We ran r2SCAN on Cs2CoMn2S4 (I-42d) and found that its cell volume V is 940.3 Å³ and its number of formula units Z is 4. When LaMgNiN3 (Cm) is calculated with r2SCAN, the cell volume V is 349.4 Å³, the number of atoms in the cell is 24 and the volume per atom is 14.56 Å³. We ran revTPSS on Zr2VCN2 (P-3m1) (remark: doubtful) and found that its cell volume V (Z = 1) is 66.99 Å³. We ran PBEsol on CsKTe (R-3m) and found that its cell volume V (hexagonal axes) is 905.2 Å³ and its number of atoms in the cell is 18. When Al5P3AsSb (R3m) is calculated with r2SCAN, the cell volume V (hexagonal axes) is 679.0 Å³, the number of atoms in the cell is 30 and the volume per atom is 22.63 Å³. We ran HSE06 on W4AlC (I422) and found that its cell volume V (12 atoms) is 159.9 Å³. When Mn2PCl (P-6m2) is calculated with MACE-MPA-0 (machine-learned potential), the cell volume V (4 atoms) is 65.54 Å³ and the volume per atom is 16.38 Å³. When TiClI3 (P63mc) is calculated with rVV10, the cell volume V is 396.6 Å³ and the number of atoms in the cell is 10. When ZrTaTi2V2Ru2 (P-4m2) is calculated with PET-OMat-S (machine-learned potential), the cell volume V (Z = 1) is 128.2 Å³. When LaYO3 (P-6m2) is calculated with LDA, the cell volume V is 99.01 Å³ and the number of formula units Z is 1. When FeTeCl7 (P1) is calculated with PET-OMat-S+D3(BJ) (machine-learned potential), the cell volume V (18 atoms) is 508.7 Å³. We ran r2SCAN on Ba4Sn3SiO12 (Im-3m) and found that its cell volume V is 529.2 Å³ and its number of formula units Z is 2. When Ga3As2N5 (I-4m2) is calculated with PBEsol, the cell volume V is 258.1 Å³ and the number of atoms in the cell is 20. We ran r2SCAN on Sr4TeSe3 (P4/mmm) and found that its cell volume V is 261.8 Å³ and its number of formula units Z is 1. When HfTe4 (P21/m) is calculated with r2SCAN+rVV10, the cell volume V is 331.8 Å³ and the number of atoms in the cell is 10. We ran r2SCAN on Nd2IrAg (P21/m) and found that its cell volume V is 198.3 Å³ and its number of formula units Z is 2.